With PBE+D3, we obtain for InP (indium(III) phosphide) a conventional cell volume of 210.3 Å³ and a number of atoms in the cell of 8.
With r²SCAN, we obtain for Ti3Pd4In2 [C2/m] a conventional cell volume of 296.8 Å³, a number of formula units Z of 2 and a volume per atom of 16.49 Å³.
With r2SCAN+rVV10, we obtain for orthorhombic CsRb2VSe3S [Cmc21, #36] a conventional cell volume of 1100 Å³, a number of atoms in the cell of 32 and a volume per atom of 34.36 Å³.
Calculations on tetragonal Ni3Cu3Sb2 [P-4m2, #115] with r²SCAN yield a conventional cell volume (8 atoms) of 106.9 Å³.